DFT results

We ran HSE06 on tetragonal NaAgGa2Te4 (space group No. 82) (-2.25% equibiaxial strain in (001)) and found that its (001) out-of-plane strain is 3.320 %.
We ran r2SCAN+rVV10 on CuSn3O4 (space group P4mm) (+1% biaxial strain in the (001) plane) and found that its (001) out-of-plane strain is -1.074 %.